DFT results

When Mn4NiAl5 in No. 123 is calculated with PET-OMat-S (machine-learned potential), the conventional cell volume is 130.1 Å³ and the number of formula units Z is 1. When TiCl4 (tetrachlorotitanium) in No. 121 is calculated with HSE06+D3, the unit cell volume (10 atoms) is 324.5 Å³. When Fe2NiPt in Pmmm is calculated with EAM (force field), the volume of the conventional unit cell (4 atoms) is 47.31 Å³. We ran GFN1-xTB (tight binding) on GaAl6SbAs6 in No. 8 and found that its unit-cell volume is 629.5 Å³, its number of atoms in the cell is 28 and its volume per atom is 22.48 Å³. We ran MACE-MPA-0 (machine-learned potential) on Ba2TaRuO6 in No. 123 and found that its volume of the unit cell is 140.2 Å³ and its number of atoms in the cell is 10. When MgCd2AsClI2 in No. 6 is calculated with r²SCAN, the unit-cell volume is 243.6 Å³ and the number of formula units Z is 1. When Nb4C2PCl2 in No. 160 is calculated with r²SCAN+rVV10, the volume of the conventional unit cell (hexagonal axes, 27 atoms) is 414.7 Å³. We ran SevenNet-0 (machine-learned potential) on AgTeF6 in No. 225 and found that its unit cell volume is 684.9 Å³ and its number of atoms in the cell is 32. When Se (elemental selenium) in No. 221 is calculated with PBE+SOC, the volume of the conventional unit cell (1 atom) is 23.76 Å³. We ran vdW-DF-cx on ordered Zn0.75Cd0.25Se in No. 38 and found that its unit-cell volume is 415.5 Å³ and its number of atoms in the cell is 16. When ZnCu in Fd-3m is calculated with LDA, the conventional cell volume is 385.8 Å³ and the number of atoms in the cell is 32. When Sr3ZnS4 in No. 123 is calculated with LDA, the unit cell volume (8 atoms) is 189.6 Å³. When rock-salt sodium bromide is calculated with PBEsol+D3(BJ), the cell volume V is 195.9 Å³ and the number of atoms in the cell is 8. We ran revPBE on trigonal caesium nitrate (remark: it relaxed far from the starting structure) and found that its unit cell volume is 993.6 Å³ and its number of atoms in the cell is 45. We ran GGA-PBEsol on Pb3Nb2O8 in No. 166 and found that its cell volume (hexagonal axes, 39 atoms) is 620.6 Å³. We ran PET-OMat-S (machine-learned potential) on BaP3 in C2/m and found that its volume of the conventional unit cell (16 atoms) is 406.6 Å³. We ran r²SCAN on Sn3Si2C in No. 8 and found that its cell volume V is 258.6 Å³, its number of atoms in the cell is 12 and its volume per atom is 21.55 Å³. When MgAg2Sn in No. 123 is calculated with PBEsol+SOC, the volume of the unit cell (Z = 1) is 75.60 Å³. We ran HSE on Ta2AuAl in I4/mmm and found that its cell volume is 134.1 Å³ and its number of formula units Z is 2. We ran r²SCAN+rVV10 on CaRh2 in Fd-3m and found that its cell volume (Z = 8) is 419.5 Å³. When CuTiS2 in No. 160 is calculated with r²SCAN+rVV10, the cell volume V (hexagonal axes) is 194.0 Å³, the number of atoms in the cell is 12 and the volume per atom is 16.17 Å³. We ran GGA-PBEsol on Zr2ZnAl3 in No. 194 and found that its volume of the unit cell (Z = 2) is 203.9 Å³. When Ge2ZrSiO6 in No. 25 is calculated with MACE-MPA-0 (machine-learned potential), the unit cell volume is 129.7 Å³ and the number of formula units Z is 1. When wurtzite germanium carbide in No. 186 is calculated with PET-OMat-S (machine-learned potential), the cell volume V (Z = 2) is 48.84 Å³ and the volume per atom is 12.21 Å³. When WVO4 in No. 65 is calculated with GGA-PBE, the unit cell volume (Z = 2) is 130.6 Å³ and the volume per atom is 10.88 Å³. We ran rVV10 on C14H4Br6N4 in P-1 and found that its unit-cell volume (Z = 1) is 417.3 Å³ and its volume per atom is 14.90 Å³. When SrMgP2O7 in C2/c is calculated with r²SCAN+rVV10, the cell volume V (44 atoms) is 612.5 Å³. We ran r²SCAN+D4 on Ge4SbTe5 (GST415) in No. 87 and found that its volume of the unit cell (20 atoms) is 541.0 Å³. When hcp scandium in No. 194 is calculated with LDA, the unit cell volume is 45.10 Å³, the number of atoms in the cell is 2 and the volume per atom is 22.55 Å³. We ran GGA-PBEsol on KAlTe2 in No. 140 and found that its volume of the unit cell is 496.9 Å³ and its number of formula units Z is 4. We ran r²SCAN on KPrP4O12 in P21 and found that its volume of the unit cell is 501.8 Å³ and its number of atoms in the cell is 36. We ran vdW-DF2 on Ti2TaNbCo4Al4 in No. 8 and found that its cell volume is 353.7 Å³ and its number of formula units Z is 2.